SevenNet-0 (machine-learned potential) run on Sb2O2Se (No. 139) finished: bulk modulus = 78 GPa
DFT-r2SCAN run on Y12Cu6In (No. 204) finished: bulk modulus = 59 GPa
PET-OMat-S (machine-learned potential) run on Sc4NiPt3Se14 (No. 166) finished: bulk modulus = 86 GPa
DFT-r2SCAN run on Cu2RuGa (No. 123) finished: bulk modulus = 181 GPa
r²SCAN+U run on CaVP4O12 (No. 15) finished: bulk modulus = 53 GPa
DFT-r2SCAN run on NiPt4Cu3 (No. 139) finished: bulk modulus = 220 GPa
r²SCAN+U run on Mn2FeSbO6 (No. 14) finished: bulk modulus = 186 GPa
DFT-r2SCAN run on Sc3AsTe (No. 11) finished: bulk modulus = 75 GPa
DFT-r2SCAN run on ErPtGa (No. 62) finished: bulk modulus = 129 GPa
DFT-r2SCAN run on La2NiGe2 (No. 12) finished: bulk modulus = 68 GPa
PET-OMat-S (machine-learned potential) run on Ca2AuCu3 (No. 8) finished: bulk modulus = 60 GPa
r²SCAN+rVV10 run on C5H7ClN2NiO4 (No. 33) finished: bulk modulus = 27 GPa
r²SCAN+rVV10 run on KHTeOF4 (No. 4) finished: bulk modulus = 24 GPa
DFT-r2SCAN run on Er2Ni2Al (No. 71) finished: bulk modulus = 102 GPa
r²SCAN+U run on Zn11Fe6Ti6O32 (No. 166) finished: bulk modulus = 170 GPa
DFT-r2SCAN run on PtSi2 (Fm-3m) finished: bulk modulus = 169 GPa
DFT-r2SCAN run on Mo2NiPt (No. 59) finished: bulk modulus = 277 GPa
r²SCAN+D4 run on 2H-WS2 finished: bulk modulus = 58 GPa; vs expt.: bulk modulus 61 GPa
r²SCAN+rVV10 run on AgCdAlTe3 (No. 122) finished: bulk modulus = 47 GPa
DFT-r2SCAN run on Ba2TaN3 (No. 15) finished: bulk modulus = 66 GPa
DFT-r2SCAN run on Ba2PtIn3 (No. 8) finished: bulk modulus = 38 GPa
r²SCAN+U run on Bi2FeO5 (No. 90) finished: bulk modulus = 133 GPa
DFT-r2SCAN run on C15b AuBe5 finished: bulk modulus = 145 GPa
DFT-r2SCAN run on Y2RuInC (P4/mmm) finished: bulk modulus = 113 GPa
r²SCAN+rVV10 run on Ba2GaTiS5 (Cmc21) finished: bulk modulus = 50 GPa
DFT-r2SCAN run on Ca3ScAl8 (No. 115) finished: bulk modulus = 68 GPa
DFT-r2SCAN run on HfMoSi (No. 62) finished: bulk modulus = 197 GPa
DFT-r2SCAN run on Li4C3 (No. 12) finished: bulk modulus = 63 GPa
PET-OMat-S (machine-learned potential) run on In4Al2N3P3 (No. 156) finished: bulk modulus = 86 GPa
DFT-r2SCAN run on ScZrRuCu (No. 99) finished: bulk modulus = 130 GPa
DFT-r2SCAN run on SrCaSn2 (No. 26) finished: bulk modulus = 38 GPa
r²SCAN+rVV10 run on AgAlGe2Se4 (No. 14) finished: bulk modulus = 37 GPa